DFT results

Crystal  Space group  Case  Theory  Mode-averaged relative phonon linewidth ⟨Γ/ω⟩ (HSE06 + BTE, 300 K) [%]  Fractional contribution of the wave-like channel to κ_ph at room temperature (BTE, HSE06 force constants) [%]
monoclinic Mg5CuO6  C2/m, #12  temperature: 300  Boltzmann equation in the hybrid HSE06  0.97  3.43
triclinic Sr6YMnB6O18  P-1, #2  temperature: 300  Boltzmann equation in the hybrid HSE06  3.29  26.86